r2SCAN with independent particles and HSE06's gap, at long wavelengths run on CsZr2Ti3NbO13 (P-1), gap: HSE06, wavelength: 589, thickness: 500 finished: independent-particle refractive index in the long-wavelength limit = 1.86, zero-frequency birefringence at the independent-particle level = 0.174